First-principles data

Calculations on orthorhombic CaBi₂Ta₂O₉ (Cmc2₁) with HSE06 (on a learned potential's structures, which DFT didn't relax again where its forces were small, with any size correction from that potential's own relaxations, and in HSE06's lattice) (remark: here with no correction for the supercell's size) yield a HSE06 migration energy for vacancy-mediated O diffusion along the most favorable pathway of 0.47 eV.